{"compound": "CsCl-type YZn", "method": "PET-OMAD-S (machine-learned potential)", "average linear CTE at 300 K [ppm/K]": 13.26, "thermodynamic Grüneisen parameter γ_th at 300 K": 1.275, "constant-pressure heat capacity (Cp) at 300 K [J/(mol K)]": 49.36, "S at 298.15 K [J/(mol K)]": 84.90}